Computed values

rhombohedral PtRhRu2La6 (R3, no. 146) / DFT-r2SCAN / atomic volume: 29.5 Å^3/atom
Sc3RuC4 on Cd2SeTe(110) / r²SCAN with HSE06 band edges (remark: this method failed its lab check) / Φ_Bn: -0.35 eV / Φ_Bp: 1.44 eV
orthorhombic Ga2Ca2O5 (Ima2, no. 46) / DFT-HSE06 / electronic contribution to the dielectric constant: 3.44 / real part of the refractive index: 1.85 / birefringence Δn: 0.023 / reflectance in the transparent region below the gap: 0.090 / clamped-ion polarisability: 11.6 Å³ per formula unit
monoclinic In5Rh2Y4 (P2/m, no. 10) / DFT-r2SCAN / electronic density of states at the Fermi level N(E_F): 0.54 per eV per atom